{"formula": "Mg16PdAl12 intermetallic", "sg": "Cm", "xc": "r2SCAN meta-GGA", "plasma energy [eV]": 3.97, "rms band velocity at the Fermi level [×10⁵ m/s]": 6.02, "product of resistivity and mean free path [×10⁻¹⁶ Ω m²]": 20.1, "plasma frequency along the direction where it is lowest [eV]": 3.91, "largest principal plasma frequency [eV]": 4.02, "ρ0λ along the best axis [×10⁻¹⁶ Ω m²]": 19.4}